First-principles data

1. spinel MnRh2O4: DFT-HSE06 net moment 0.00 μB/formula unit
2. monoclinic Na2MgMnO4 (space group #10): r2SCAN+U net moment 0.00 μB/formula unit
3. tetragonal LiBaN (space group #129): r2SCAN+rVV10 net moment 0.00 μB/formula unit
4. orthorhombic Al16Ti7OsO40 (space group #42): DFT-r2SCAN (remark: the magnetic order is undecided) net moment 2.00 μB/formula unit
5. orthorhombic ZrRu2O6 (space group #60): DFT-r2SCAN net moment 0.00 μB/formula unit
6. Co3Cu7 (space group C2/m): WC (remark: another spin order may be lower) net moment 4.50 μB/formula unit
7. Ni3V2O8 (space group Cmce): r2SCAN0 net moment 2.00 μB/formula unit
8. rhombohedral ScTa2Mn9 (space group #166): DFT-r2SCAN net moment 0.00 μB/formula unit